## RbNiVO4 in R-3
r2SCAN+U results
hole effective mass in the ab plane: 2.2 m_e

## SrRh<sub>2</sub>P<sub>2</sub> in I4/mmm, As replacing P (AsP), 1 in 10
DFT-HSE06 results
remark: doubtful: it includes the strain energy of another functional's geometry
ΔE<sub>sub</sub>: 0.30 eV

## Sr<sub>2</sub>Au<sub>2</sub>BiSb in P-6m2
r2SCAN+rVV10 results
mean atoms-in-molecules (AIM) basin volume for Sr: 20.0 Å3
mean atoms-in-molecules (AIM) basin volume for Au: 30.6 Å3
mean atoms-in-molecules (AIM) basin volume for Bi: 35.5 Å3
mean atoms-in-molecules (AIM) basin volume for Sb: 34.5 Å3

## VCrInC in P-3m1
DFT-r2SCAN results
DOS at the Fermi level: 0.29 per eV per atom

## SrMgSi<sub>2</sub> in Pnma
DFT-r2SCAN results
mean atoms-in-molecules (AIM) basin volume for Sr: 19.7 Å3
mean atoms-in-molecules (AIM) basin volume for Mg: 7.3 Å3
mean atoms-in-molecules (AIM) basin volume for Si: 32.0 Å3

## Zr3WFe8 in R3m
DFT-r2SCAN results
volume: 14.4 A^3/atom

## Y<sub>4</sub>Ag<sub>3</sub> in I4/mmm
DFT-r2SCAN results
dip position in the reflection spectrum: 520 nm
reflectance at the local minimum of the reflection spectrum: 46 %

## Nd<sub>2</sub>AlO<sub>3</sub>N in I4mm
DFT-r2SCAN results
mean atoms-in-molecules (AIM) basin volume for Nd: 15.9 Å3
mean atoms-in-molecules (AIM) basin volume for Al: 3.1 Å3
mean atoms-in-molecules (AIM) basin volume for O: 11.9 Å3
mean atoms-in-molecules (AIM) basin volume for N: 15.7 Å3

## C<sub>4</sub>H<sub>3</sub>N<sub>3</sub> in Pc, +4.5% uniaxial strain along [001], other dimensions held
HSE06+D3 results
calculated direct band gap: 5.649 eV
E<sub>strained</sub> − E<sub>unstrained</sub>: 2.709 meV per atom
axial stress under uniaxial loading (tensile positive): 1.869 GPa

## aluminum nitride (AlN), Sc-Hf pair (ScAl–HfAl)
DFT-r2SCAN results
lowest energy found at a separation of 4.37 Å relative to the nearest-neighbor pair (charge state +1): 0.00 eV

## C<sub>10</sub>H<sub>10</sub>Cl<sub>4</sub>OTi<sub>2</sub> in P2<sub>1</sub>/c
r2SCAN+rVV10 results
calculated electronic band gap: 2.45 eV

## (0001)-oriented LiTaN<sub>2</sub> surface in R-3m, another cut
r2SCAN+rVV10 results
remark: may be polar
surface formation energy: 2.21 J m-2

## Cu3PS4 in Pmn21
DFT-r2SCAN results
hole polaron binding energy (Fröhlich model): 11 meV
large-polaron binding energy for electrons: 10 meV

## Sc<sub>2</sub>Ni<sub>12</sub>As<sub>7</sub> in P-6
DFT-r2SCAN results
DOS at the Fermi level: 0.58 per eV per atom

## YPS in Pnma, Y vacancy (VY), site 4c at 0.01 0.25 0.15
r2SCAN with HSE06 band edges results
remark: further charges may be stable
transition level (−1/−3) above E<sub>v</sub>: 0.80 eV
transition level (−1/−3) below E<sub>c</sub>: 0.11 eV

## Ba4HfO6 in R-3c
DFT-r2SCAN results
first moment of the normalized barium partial phonon density of states: 101 1/cm
first moment of the normalized hafnium partial phonon density of states: 153 1/cm
first moment of the normalized oxygen partial phonon density of states: 326 1/cm

## Ba2SeS in R-3m, interstitial S, in the growth that favours it most
r2SCAN+rVV10 with HSE06 band edges results
remark: further charges may be stable
defect formation enthalpy with the Fermi energy at midgap: 1.07 eV

## LaCuAlSi<sub>2</sub> in I-4m2
HSEsol results
calculated electronic band gap: 0.00 eV

## hexagonal GaN(10-10) contacted by TiSi<sub>2</sub>(010) (Cmcm)
r2SCAN+rVV10 with HSE06 band edges results
remark: this method failed a lab check: a barrier's change between two metals on one substrate
E<sub>c</sub> − E<sub>F</sub> at the interface: 1.18 eV
E<sub>F</sub> − E<sub>v</sub> at the interface: 2.02 eV

## HgZn<sub>3</sub>S<sub>4</sub> in P-43m, hole carriers
r2SCAN + spin-orbit coupling results
Seebeck coefficient (1e+18 cm⁻³ doping, 600 K): 705 μV/K
Seebeck coefficient (1e+19 cm⁻³ doping, 600 K): 507 μV/K
Seebeck coefficient (1e+20 cm⁻³ doping, 600 K): 311 μV/K
Seebeck coefficient (1e+21 cm⁻³ doping, 600 K): 132 μV/K

## Pb<sub>4</sub>VO<sub>5</sub>(BO<sub>3</sub>) in P2<sub>1</sub>/c
DFT-r2SCAN results
energy separation between the two highest valence bands: 0.00 eV

## (10-1)-oriented C<sub>3</sub>H<sub>4</sub>KN<sub>7</sub>O surface in P2<sub>1</sub>, top layer a half layer of H, then CN<sub>2</sub>, from the bulk band edges
r2SCAN+rVV10 results
CBM depth below vacuum: 2.02 eV

## NbMnIrNi in Pmmm
MACE-MPA-0 (machine-learned potential) results
remark: without LO-TO splitting
maximum zone-center phonon frequency (no LO-TO splitting): 253 1/cm

## LiLa<sub>2</sub>FeO<sub>6</sub> in R-3
r2SCAN+U results
magnetic moment: 0.00 μB/atom